First-principles data

Formula  Symmetry  System  Theory  Result
LuNbO4  C2/m  at 300 K  r2SCAN meta-GGA  heat capacity at constant volume (C_v) 2.17 MJ/(m³ K); third-order force as a percentage of the second-order force for classical thermal displacements 14
La₂ZnRuO₆  R-3  at T = 300 K  r2SCAN meta-GGA  heat capacity at constant volume (C_v) 2.78 MJ/(m³ K)
GaAsO₄  C222₁  at T = 300 K  r2SCAN meta-GGA  heat capacity at constant volume (C_v) 1.98 MJ/(m³ K)